cubic EuHg2In (space group No. 225) by DFT (r2SCAN) -> states at the Fermi level 0.47 per eV per atom
La6Zr8F47 (space group C2) by DFT (r2SCAN) -> states at the Fermi level 0.18 per eV per atom
tetragonal CaTa2Al4 (space group No. 139) by DFT (r2SCAN) -> states at the Fermi level 0.55 per eV per atom
monoclinic Ba2Ir2In3 (space group No. 12) by DFT (r2SCAN) -> states at the Fermi level 0.40 per eV per atom
orthorhombic V2PdPt3 (space group No. 65) by DFT (r2SCAN) -> states at the Fermi level 0.90 per eV per atom
Ti5VGa2 (space group P-4m2) by DFT (r2SCAN) -> states at the Fermi level 1.00 per eV per atom
trigonal Ba4Ir2O9 (space group No. 164) by DFT (r2SCAN) -> states at the Fermi level 0.17 per eV per atom
orthorhombic La2Au3Sn6 (space group No. 63) by DFT (r2SCAN) -> states at the Fermi level 0.39 per eV per atom